monoclinic ZrO₂, yttrium substituting for zirconium adjacent to interstitial fluorine; hybrid DFT (HSE06) (remark: Y_Zr–F_i(0) can rearrange into a lower defect; the host may rearrange around Y_Zr–F_i(0); Y_Zr–F_i can rearrange into a lower defect); metastable (0/−) charge transition level above the VBM: 2.10 eV; metastable (0/−) charge transition level below the CBM: 3.11 eV
ordered Hf₀.₅Zr₀.₅O₂ (space group Pc), lanthanum substituting for hafnium adjacent to lanthanum substituting for hafnium, ordered alloy; hybrid DFT (HSE06) (remark: La_Hf–La_Hf(-2) can rearrange into a lower defect; La_Hf–La_Hf can rearrange into a lower defect); metastable (−/2−) charge transition level above the VBM: 0.89 eV; metastable (−/2−) charge transition level below the CBM: 4.69 eV
ZnTe, chlorine substituting for tellurium adjacent to phosphorus substituting for tellurium; DFT (r2SCAN) (remark: the host may rearrange around Cl_Te–P_Te(-2)); metastable (−/2−) charge transition level above the VBM: 1.18 eV